Calculated properties

orthorhombic perovskite CaVO3 by OFR2 => density of states within about 0.4 eV of the Fermi energy 0.402 states/eV per atom
Na1 O1 P1 S3 Zn1 (space group P1, No. 1) by r²SCAN => electron DOS mass mde 1.6 m0, electron effective density of states (Nc) at room temperature 4.9e+19 cm^-3, energy offset of the second conduction band from the first 0.67 eV, hole effective mass mh* 1.8 m0, hole density-of-states effective mass 4.1 m0, effective density of states in the valence band at room temperature 2.1e+20 cm^-3